DFT results

r2SCAN+rVV10 run on MgCs2GeTe4 (C2, No. 5) finished: cell volume = 652.0 Å³, number of formula units Z = 2
PET-OMat-S (machine-learned potential) run on cubic cesium lead iodide finished: cell volume (Z = 1) = 261.6 Å³, volume per atom = 52.31 Å³
DFT-PBEsol run on V2FeS4 (C2/m, No. 12) finished: cell volume (14 atoms) = 190.8 Å³
PBEsol+D3(BJ) run on strontium peroxide (Immm, No. 71) finished: cell volume = 87.87 Å³, number of formula units Z = 2
r2SCAN+rVV10 run on Ca3InSn3 (C2/m) finished: cell volume (28 atoms) = 810.0 Å³, volume per atom = 28.93 Å³
DFT (r2SCAN) run on MgHg3SSe2Te (Cm) finished: cell volume = 466.8 Å³, number of formula units Z = 2, volume per atom = 29.18 Å³
DFT-PBEsol run on NiAuTe (F-43m) finished: cell volume (Z = 4) = 221.8 Å³
hybrid DFT (HSE06) run on LaK3F6 (C2/m, No. 12) finished: cell volume (20 atoms) = 420.0 Å³, volume per atom = 21.00 Å³
DFT (r2SCAN) run on Pd3IrY2 (R-3m, No. 166) finished: cell volume (hexagonal axes, Z = 3) = 330.7 Å³
r2SCAN+rVV10 run on Co2NiSe6 (C2/m, No. 12) finished: cell volume (Z = 2) = 340.6 Å³, volume per atom = 18.92 Å³
hybrid DFT (HSE06) run on Rb3CsSe2 (P-4m2, No. 115) finished: cell volume = 272.8 Å³, number of formula units Z = 1, volume per atom = 45.46 Å³
MACE-MPA-0 (machine-learned potential) run on Ag2ZnGeTe4 (I-4) finished: cell volume (Z = 2) = 507.8 Å³
MACE-MPA-0 (machine-learned potential) run on AlTi3Rh4 (Im-3m, No. 229) finished: cell volume = 233.0 Å³, number of formula units Z = 2, volume per atom = 14.56 Å³
DFT (LDA) run on PbBa2As2 (Cmc2_1, No. 36) finished: cell volume (20 atoms) = 643.4 Å³
PET-MAD-S 1.6 (machine-learned potential) run on TaNb2SiGe5 (C2, No. 5) finished: cell volume = 284.3 Å³, number of atoms in the cell = 18
MACE-MPA-0 (machine-learned potential) run on CaCu2AsSb (P3m1) finished: cell volume = 108.7 Å³, number of atoms in the cell = 5